triclinic C14H10N2O [P-1]
functional: r2SCAN+rVV10
electron density-of-states effective mass: 6.0 m0
conduction-band effective DOS at 300 K: 3.7e+20 cm^-3
ΔE to next CB: 0.06 eV
hole effective mass mh*: 10 m0
hole DOS effective mass: 7.6 m0
NV (300 K): 5.2e+20 cm^-3

tetragonal LiPbBiF8 [I-4]
functional: r2SCAN meta-GGA
electron density-of-states effective mass: 5.5 m0
conduction-band effective DOS at 300 K: 3.2e+20 cm^-3
ΔE to next CB: 3.50 eV
hole effective mass mh*: 3.7 m0
hole DOS effective mass: 4.5 m0
NV (300 K): 2.4e+20 cm^-3

monoclinic Pt5In2S6 [P21/c]
functional: r2SCAN meta-GGA
electron density-of-states effective mass: 2.0 m0
conduction-band effective DOS at 300 K: 7.3e+19 cm^-3
ΔE to next CB: 0.00 eV
hole effective mass mh*: 0.23 m0
hole DOS effective mass: 0.25 m0
NV (300 K): 3.2e+18 cm^-3

triclinic Sc4Ti3O12 [P-1]
functional: r2SCAN meta-GGA
electron density-of-states effective mass: 7.3 m0
conduction-band effective DOS at 300 K: 5e+20 cm^-3
ΔE to next CB: 0.03 eV
hole effective mass mh*: 5.0 m0
hole DOS effective mass: 8.8 m0
NV (300 K): 6.5e+20 cm^-3

monoclinic ordered K0.5Na0.5BaBO3 [C2/m]
functional: r2SCAN meta-GGA
electron density-of-states effective mass: 0.67 m0
conduction-band effective DOS at 300 K: 1.4e+19 cm^-3
ΔE to next CB: 1.78 eV
hole effective mass mh*: 3.8 m0
hole DOS effective mass: 3.9 m0
NV (300 K): 1.9e+20 cm^-3

orthorhombic Tl2CdInCl5 [Immm]
functional: r2SCAN+rVV10
electron density-of-states effective mass: 0.98 m0
conduction-band effective DOS at 300 K: 2.4e+19 cm^-3
ΔE to next CB: 0.65 eV
hole effective mass mh*: 0.87 m0
hole DOS effective mass: 2.3 m0
NV (300 K): 8.9e+19 cm^-3

hexagonal BaPb3O4 [P-62c]
functional: r2SCAN meta-GGA
electron density-of-states effective mass: 0.39 m0
conduction-band effective DOS at 300 K: 6e+18 cm^-3
ΔE to next CB: 0.22 eV
hole effective mass mh*: 1.3 m0
hole DOS effective mass: 2.0 m0
NV (300 K): 7.4e+19 cm^-3

triclinic C11H5AuCl2F5N [P-1]
functional: r2SCAN+rVV10
electron density-of-states effective mass: 2.8 m0
conduction-band effective DOS at 300 K: 1.2e+20 cm^-3
ΔE to next CB: 0.01 eV
hole effective mass mh*: 3.8 m0
hole DOS effective mass: 4.6 m0
NV (300 K): 2.4e+20 cm^-3

rhombohedral YAg(SeO4)2 [R-3]
functional: r2SCAN meta-GGA
electron density-of-states effective mass: 0.49 m0
conduction-band effective DOS at 300 K: 8.7e+18 cm^-3
ΔE to next CB: 2.14 eV
hole effective mass mh*: 5.5 m0
hole DOS effective mass: 13 m0
NV (300 K): 1.2e+21 cm^-3

rhombohedral CsPbAs [R3m]
functional: r2SCAN+rVV10
electron density-of-states effective mass: 0.50 m0
conduction-band effective DOS at 300 K: 9e+18 cm^-3
ΔE to next CB: 1.42 eV
hole effective mass mh*: 0.44 m0
hole DOS effective mass: 1.5 m0
NV (300 K): 4.6e+19 cm^-3

Cs2CeHo2Se6 [C2/m]
functional: r2SCAN+rVV10
electron density-of-states effective mass: 33 m0
conduction-band effective DOS at 300 K: 4.7e+21 cm^-3
ΔE to next CB: 0.16 eV
hole effective mass mh*: 1.3 m0
hole DOS effective mass: 2.9 m0
NV (300 K): 1.3e+20 cm^-3

hexagonal BaAgP [P63/mmc]
functional: r2SCAN+rVV10
electron density-of-states effective mass: 1.1 m0
conduction-band effective DOS at 300 K: 2.9e+19 cm^-3
ΔE to next CB: 0.06 eV
hole effective mass mh*: 0.22 m0
hole DOS effective mass: 0.43 m0
NV (300 K): 7e+18 cm^-3